First-principles data

r2SCAN+U run on triclinic Ca3Mg2Fe(CO3)6 (P-1) finished: E above hull = 0.0 meV/atom, crystal density = 3.01 g/cm3
SevenNet-0+D3(BJ) (machine-learned potential) run on monoclinic BaSr4N2S2 (C2/m) finished: G_Hill = 19.87 GPa, E_Hill = 51.80 GPa, frequency of the highest optical mode at Γ in the computed cell = 352.9 cm⁻¹, alloy formation enthalpy from the C2/m parent compounds Sr5N2S2 and Ba5N2S2 = 5.353 meV/atom, Hill-averaged Poisson ratio = 0.304, longitudinal wave velocity of the polycrystalline aggregate = 4.119 km s⁻¹
DFT-r2SCAN run on EuHfF7 (P21) finished: principal EFG component Vzz at the Hf site = 4.51 ×10²¹ V/m², ηQ(Hf) = 0.73, magnitude of CQ(Hf) = 367 MHz, highest Hf NQR frequency = 74.2 MHz
DFT-r2SCAN run on tetragonal YPd14Au (P4/mmm) finished: volume-specific absorption cross-section σ_abs/V of a small sphere in H₂O (400–700 nm) = 19 μm²/μm³, volume-specific absorption cross-section σ_abs/V of a small sphere in H₂O (700–1350 nm) = 3.5 μm²/μm³
DFT-r2SCAN run on tetragonal LuCuAs2 (P4/nmm) finished: principal EFG component Vzz at the Lu site = 3.12 ×10²¹ V/m², ηQ(Lu) = 0.00, magnitude of CQ(Lu) = 264 MHz, highest Lu NQR frequency = 56.5 MHz, principal EFG component Vzz at the Cu site = 1.05 ×10²¹ V/m², ηQ(Cu) = 0.00
TPSS run on ScAl2N3 (I-4m2) (remark: doubtful) finished: directional harmonic mean hole mass ⟨1/mh*⟩⁻¹ = 1.767 m_e
DFT-PBEsol run on monoclinic Sn2As3O10 (Cm) finished: electronic density of states near the Fermi level (within about 0.4 eV) = 0.179 states/eV per atom
DFT-r2SCAN run on MgHgCd2Se4 (I-42m) finished: crystal density = 5.61 g/cm3, E_hull (compound itself excluded from the hull) = 9 meV/atom, crystal binding energy relative to isolated atoms = 2.61 eV/atom
DFT-r2SCAN run on tetragonal Li2PaPd5 (I4/mmm) finished: Pa 6d PDOS at EF (states/eV/Pa atom) = 0.63, Pa 5f PDOS at EF (states/eV/Pa atom) = 0.83, Pd 4d PDOS at EF (states/eV/Pd atom) = 0.14
DFT-r2SCAN run on stannite CuZn2GaSe4 (I-42m) finished: Fröhlich coupling constant α for electrons = 0.240, electron-polaron binding energy Eb = 7.2 meV, electron polaron effective mass = 0.11 m_e, αh = 0.559, Eb (hole polaron) = 17 meV, average LO phonon energy = 30 meV
r2SCAN+rVV10 with HSE06 band edges run on triclinic NbSe2Cl2 (P-1), oxygen dopant on a chlorine site (OCl), Wyckoff position 2i (0.16, 0.99, 0.78), at the chemical potential limit that most favours the defect finished: defect formation energy ΔHD,q (q = 0, EF = EV) = 1.42 eV, defect formation energy ΔHD,q (q = -1, EF = EV) = 2.71 eV
DFT-r2SCAN run on monoclinic NiZnBi (P21/m) finished: unscreened Drude plasma energy = 4.72 eV, smallest eigenvalue of the unscreened plasma frequency tensor = 3.82 eV, lowest bulk plasmon energy = 14.53 eV, plasmonic quality factor −ε1/ε2 at 633 nm = 0.39, solar absorptivity of the opaque material = 37 %, visible light transmission (VLT) through a 10 nm film = 23 %
DFT-r2SCAN run on HoTa3O9 (P21/m), (10-2) surface (remark: 4f levels left out) finished: surface ionization energy = 7.20 eV
DFT-r2SCAN run on cubic Zn7Al (Fm-3m) finished: crystal density = 6.893 g/cm3, average nearest-neighbor distance = 2.743 Å, length of lattice vector a = 7.758 Å, ⟨d⟩ from the Zn site to its 12 NNs = 2.743 Å
DFT-r2SCAN run on CuSn4 (P4/mmm) finished: ⟨V_Bader⟩(Cu) = 15.3 Å³, ⟨V_Bader⟩(Sn) = 27.3 Å³
DFT-r2SCAN run on orthorhombic La4RuAu (Cmmm) finished: electronic density of states near the Fermi level (within about 0.2 eV) = 1.137 states/eV per atom, direction-averaged Drude plasma frequency = 2.601 eV, direction-averaged resistivity scaling figure of merit (ρ0λ) = 23.16 10⁻¹⁶ Ω m²
EAM (force field) run on tetragonal Co4Cu5 (I4/mmm) finished: lowest zone-center optical phonon frequency (negative if imaginary) = 153.5 cm⁻¹
r2SCAN+U run on monoclinic MnNb(PO4)2 (P21/m) finished: first-neighbor distance r(P–O) = 1.49 Å, first-neighbor distance r(Nb–O) = 2.02 Å, first-neighbor distance r(Mn–O) = 2.03 Å
DFT-r2SCAN run on monoclinic Sr2CeCu2Se5 (C2/m) finished: b-axis hole effective mass = 0.87 m_e, mh* (3° from a) = 1.5 m_e, hole effective mass at 3° from the c* axis = 12 m_e
DFT-r2SCAN run on orthorhombic BaLaCuS3(100) slab (Pnma), top layer Ba, then S, LaS, Cu and S, from the bulk band edges finished: surface electron affinity (EA) = 0.85 eV
r2SCAN with HSE06 band edges run on hexagonal Ba3Ir(CN)3 (P63/m), hydrogen in an interstitial position (H_{i}), at the defect's most favorable μ limit finished: defect formation energy ΔHD,q (q = -1, EF = EV) = 1.41 eV
r2SCAN + spin-orbit coupling run on monoclinic ScSe2 (C2/m) (remark: The undoped crystal's own electrons and holes change the coefficient by 10 μV/K or more up to 10¹⁹ per cm³ at 600 K and up to 10¹⁹ at 900 K, and the second set's often at heavier doping and lower temperature too. Those values hang on the gap, and on giving electrons and holes the same relaxation time. r2SCAN usually makes a gap too narrow. HSE06 gives these bands a gap of 0.87 eV) finished: S (undoped, third-best conducting axis, 300 K) = -410 μV K⁻¹, S (undoped, third-best conducting axis, 600 K) = -255 μV K⁻¹, S (undoped, third-best conducting axis, 900 K) = -187 μV K⁻¹
BEEF-vdW run on orthorhombic NbTa2Ru3 (Cmmm) finished: electronic density of states near the Fermi level (within about 0.4 eV) = 1.010 states/eV per atom
DFT-r2SCAN run on brannerite-type MgV2O6 (C2/m), Mg 2p core level, reference: magnesium, in space group 194 finished: BE relative to the VBM = 48.10 eV, core-level binding energy shift = -1.40 eV, initial-state CLS = -3.52 eV, final-state contribution to the core-level shift = 2.12 eV
v2-sregTM run on hexagonal NdCuAl (P-62m) finished: net spin moment = 1.10 μ_B/atom; vs experimental value: saturation moment per atom = 0.6 μB (Fe2P type, printed per rare-earth atom)
DFT-r2SCAN run on NaAl(CN2)2 (Pbcn), (021) surface finished: surface energy per unit area = 0.57 J/m^2
DFT-r2SCAN run on trigonal SrBeAsH (P3m1), neutral native hydrogen interstitial (H_{i}), supercell size: 36 atoms finished: net spin magnetization integrated over the cell = 1 μB, maximum spin magnetic moment on a single atom = 0.172 μB
DFT-r2SCAN run on HgF2 (Fm-3m), (110) surface, ending in HgF2 over HgF2 finished: directionally averaged tensile surface stress = 1.3 N/m
DFT-r2SCAN run on Sr2IrAl3 (P63/mmc) finished: volume-specific absorption cross-section σ_abs/V of a small sphere in H₂O (400–700 nm) = 17 μm²/μm³, volume-specific absorption cross-section σ_abs/V of a small sphere in H₂O (700–1350 nm) = 6.6 μm²/μm³
DFT-HSE06 run on IrCo, (010)-oriented slab, thickness ≈ 8 Å, indexed as {0001} in the underlying hexagonal cell, Ru substituted for the outermost Co finished: spin polarization around the Fermi energy = 19.92 %
DFT-r2SCAN run on cubic ErPtBi(100) slab (F-43m), top layer half a layer of Pt, then ErBi finished: surface energy per unit area = 1.15 J/m^2
r2SCAN+rVV10 run on a-Hf0.65Ba0.35O1.65 (remark: a learned potential made the glass) finished: electronic dielectric constant εel = 3.87, zero-frequency dielectric constant = 17.7